First-principles data

monoclinic zirconium dioxide in P2_1/c, #14, silicon–silicon complex (Si(Zr)–Si(Zr)) by HSE (remark: a level of Si_Zr–Si_Zr may be missing) -> metastable (0/1-) charge transition level above the VBM 5.11 eV
HfZrO4 (HZO) in Pc, #7, hafnium-site gallium, ordered alloy by PBE0 (remark: some electrons of Ga_Hf(-3) may be the host's own; the host may rearrange around Ga_Hf(-3)) -> metastable (2-/3-) charge transition level above the VBM 5.55 eV
hexagonal boron nitride, carbon–vacancy complex (C(N)–V(B)) by r²SCAN (remark: C_N–v_B(+1) can rearrange into a lower defect; C_N–v_B(0) can rearrange into a lower defect; C_N–v_B can rearrange into a lower defect) -> metastable (1+/0) charge transition level above the VBM 2.28 eV